DFT results

- hexagonal SrRh3Zn2 in P6/mmm: DFT-PBEsol E_f -0.31 eV per atom